Calculated properties

compound; space group; case; theory; remark; magnetic moment per atom [μ_B/atom]
Ni3Cd; Pmm2; -; hybrid DFT (HSE06); -; 0.53
trigonal FeAmTeO₆; P-31c; -; r²SCAN+U; -; 0.11
monoclinic FeBi₂F₈; C2/m; (100) facet, 9.3 Å thick film; WC; -; 0.36
hexagonal Ni₆ZnGe; P-6m2; in the unit cell of Ni₆ZnSn; DFT (r2SCAN); -; 0.24
cubic CrMnRuSb; F-43m; -; PBEsol+SOC; doubtful; 0.50
tetragonal Sr₃CrO₅; I4/mcm; -; r²SCAN+U; -; 0.00
monoclinic TiPt₂; P2₁/m; -; DFT (r2SCAN); -; 0.00
hexagonal ScNi₃H; P6₃/mmc; -; DFT (r2SCAN); -; 0.00